Computed values

φ-AgIn2 [I4/mcm], +1% biaxial strain in the (001) plane
functional: PBEsol
resistivity from phonons at 300 K (in the basal plane): 10.41 μΩ cm
resistivity from phonons at 300 K (along c): 11.12 μΩ cm
electron-phonon coupling constant λ: 0.638
electrons' mean free path at 300 K: 9.449 nm

2H-silver, at 4.5 GPa
functional: r2SCAN
resistivity from phonons at 300 K (in the basal plane): 1.675 μΩ cm
resistivity from phonons at 300 K (along c): 1.677 μΩ cm
electron-phonon coupling constant λ: 0.132
electrons' mean free path at 300 K: 51.55 nm
experiment: Ag (Fm-3m) at ambient pressure: resistivity 1.6 μΩ cm (bulk), electron–phonon coupling constant 0.1 (point-contact (transport-like) lambda, free-electron model, point-contact spectroscopy); Ag (fcc, Fm-3m) at ambient pressure: resistivity 1.62 μΩ cm (293 K)